## KTeI3 [P1]
r2SCAN+rVV10 results
cell volume: 433.2 Å³
number of atoms in the cell: 10

## LaYSc2Te6 [P21/c]
r2SCAN+rVV10 results
unit-cell volume (80 atoms): 2594 Å³